1. HfIr2VO8 (space group C222, orthorhombic): DFT-LDA (remark: doubtful: it includes the strain energy of another functional's geometry) formation energy from the elements -2.01 eV/atom
2. Ca2Pd4As3 (space group I-4m2, tetragonal): r2SCAN meta-GGA formation energy from the elements -0.86 eV/atom
3. NbAl (space group P4/mmm, tetragonal): HSE06 hybrid DFT formation energy from the elements -0.37 eV/atom
4. Lu5Ni2In4 (space group Pbam): r2SCAN meta-GGA formation energy from the elements -0.57 eV/atom
5. CrO2 (space group Pnma, orthorhombic): r²SCAN+U formation energy from the elements -2.00 eV/atom; vs expt.: CrO2 (P42/mnm): formation enthalpy -596.2 kJ/mol (298 K)
6. BaCuMnSe3 (space group P21/m, monoclinic): r2SCAN meta-GGA formation energy from the elements -1.14 eV/atom
7. FrGaS2 (space group C2/c, monoclinic): PET-MAD-S 1.6+D3(BJ) (machine-learned potential) formation energy from the elements -1.28 eV/atom
8. GaTaO2 (space group P-6m2, hexagonal): r2SCAN meta-GGA formation energy from the elements -2.01 eV/atom